Computed values

At the PBEsol+DMFT level, Al2PtCo2Ti (space group Amm2) (keeping the TiCo2NiAl2 lattice) shows a Sommerfeld parameter γ of 14.838 mJ/(mol K²). At the r2SCAN meta-GGA level, hexagonal monocalcium aluminate (CaAl2O4) shows a molar heat capacity at constant volume at 50 K of 14.7 J/(mol K), a molar heat capacity at constant volume at 100 K of 44.8 J/(mol K), a molar heat capacity at constant volume at 200 K of 90.3 J/(mol K), a molar heat capacity at constant volume at 298 K of 119.7 J/(mol K), a molar heat capacity at constant volume at 600 K of 155.4 J/(mol K) and a molar heat capacity at constant volume at 1000 K of 167.3 J/(mol K). In the lab, CaAl2O4 (P21/c) shows a heat capacity of 120.8 J/(mol K) (298.15 K). At the r2SCAN meta-GGA level, AuWHf2 (space group P4/mmm) shows an energy above the convex hull of 103 meV atom⁻¹, a cohesive energy of 6.31 eV/atom, a DOS at EF of 0.74 per eV per atom, a band value of the electronic specific heat coefficient of 6.96 mJ/(mol K²), a density of 16.28 g/cc and an E_form (SOC) of -0.286 eV/atom. At the r2SCAN meta-GGA level, TiHfCSe (space group P-6m2) shows an energy above the convex hull of 15 meV atom⁻¹, a cohesive energy of 6.55 eV/atom, a DOS at EF of 0.23 per eV per atom, a band value of the electronic specific heat coefficient of 2.16 mJ/(mol K²), a density of 8.97 g/cc and an E_form (SOC) of -1.246 eV/atom. According to r2SCAN meta-GGA, Co5LuP3 (space group Pnma) has an energy above the convex hull of 0.0 meV atom⁻¹, a cohesive energy of 5.01 eV/atom, a DOS at EF of 0.30 per eV per atom, a band value of the electronic specific heat coefficient of 6.39 mJ/(mol K²) and a density of 8.81 g/cc. At the r2SCAN meta-GGA level, AuGa2 with Ni on 1 of 7 Au sites and Sn on 1 of 14 Ga sites shows a volume change relative to the constituent elements of 0.0412 %, a ΔfH of -0.229 eV/atom and an energy relative to the lowest-energy decomposition products of 0.013 eV/atom. At the PBEsol+DMFT level, Mo2Sr2CP2 (space group C2/m) shows a Sommerfeld parameter γ of 15.764 mJ/(mol K²). According to PBEsol+DMFT, ZrNbCSn (space group P-3m1) has a Sommerfeld parameter γ of 3.352 mJ/(mol K²). According to PBEsol+DMFT, MgY2Co2 (space group Immm) (at 1.5 GPa) has a Sommerfeld parameter γ of 8.910 mJ/(mol K²). At the r2SCAN meta-GGA level, SrBaGe3 (space group Cmmm) shows an energy above the convex hull of 91 meV atom⁻¹, a cohesive energy of 3.67 eV/atom, a DOS at EF of 0.23 per eV per atom, a band value of the electronic specific heat coefficient of 2.65 mJ/(mol K²) and a density of 4.74 g/cc. At the r2SCAN meta-GGA level, SnAu4Sr2Ge3 (space group P-4m2) shows an energy above the convex hull of 9 meV atom⁻¹, a cohesive energy of 3.74 eV/atom, a DOS at EF of 0.35 per eV per atom, a band value of the electronic specific heat coefficient of 8.2 mJ/(mol K²), a density of 9.64 g/cc and an E_form (SOC) of -0.541 eV/atom. According to r2SCAN, quasi-harmonic to first order, at constant pressure, with the electrons' part, if any, tetragonal tungsten disilicide (WSi2) has a r2SCAN-calculated heat capacity Cp at 300 K of 64.5 J/(mol K). Experimentally, it has a heat capacity of 64.27 J/(mol K) (298.15 K). At the r2SCAN meta-GGA level, NbRh5Si (space group P4/mmm) shows an energy above the convex hull of 33 meV atom⁻¹, a cohesive energy of 6.09 eV/atom, a DOS at EF of 0.57 per eV per atom, a band value of the electronic specific heat coefficient of 9.38 mJ/(mol K²) and a density of 10.42 g/cc. According to r2SCAN meta-GGA, IrEuGeH (space group P4/nmm) has an energy above the convex hull of 0.0 meV atom⁻¹, a cohesive energy of 4.65 eV/atom, a DOS at EF of 0.67 per eV per atom, a band value of the electronic specific heat coefficient of 6.28 mJ/(mol K²), a density of 10.4 g/cc and an E_form (SOC) of -0.765 eV/atom. According to PBEsol+DMFT, Ni6VGe6 (space group P6/mmm) has a Sommerfeld parameter γ of 48.48 mJ/(mol K²). At the PBEsol+DMFT level, VHf2S2Se4 (space group Cm) ((001) in-plane biaxial strain of +2%, no out-of-plane cell relaxation) shows a Sommerfeld parameter γ of 67.239 mJ/(mol K²).